RPA@r2SCAN gives Ta5W3 (Im-3m) an energy of mixing from W and Ta in the Im-3m structure of -50.92 meV/atom.